[hybrid DFT (HSE06)] AgGeSeS2 (space group No. 12): largest absolute integrated magnetization in any Se atomic sphere = 0.22 μB, largest absolute integrated magnetization in any Ag atomic sphere = 0.21 μB, largest absolute integrated magnetization in any S atomic sphere = 0.13 μB